Compound  Symmetry  Functional  Result
Ti2WAl  P4/mmm  DFT-HSE06  unit cell volume (4 atoms) 63.93 Å³; volume per atom 15.98 Å³
Co18Pt6Cu3Si  P-3m1  DFT-r2SCAN  unit cell volume 669.8 Å³; number of atoms in the cell 56; volume per atom 11.96 Å³